Computed values

| crystal | symmetry | case | functional | remark | Seebeck coefficient at 900 K and a carrier concentration of 1e+18 cm⁻³ [uV/K] | Seebeck coefficient at 900 K and a carrier concentration of 1e+19 cm⁻³ [uV/K] | Seebeck coefficient at 900 K and a carrier concentration of 1e+20 cm⁻³ [uV/K] | Seebeck coefficient at 900 K and a carrier concentration of 1e+21 cm⁻³ [uV/K] |
|---|---|---|---|---|---|---|---|---|
| Ag2GeTe2Se | Cmc21 | electrons | r2SCAN + SOC | The undoped crystal's own electrons and holes change the coefficient by 10 μV/K or more up to 10¹⁹ per cm³ at 600 K and up to 10²⁰ at 900 K, and the second set's often at heavier doping and lower temperature too. Those values hang on the gap, and on giving electrons and holes the same relaxation time. r2SCAN usually makes a gap too narrow. HSE06 gives these bands a gap of 0.53 eV | -77 | -108 | -176 | -93 |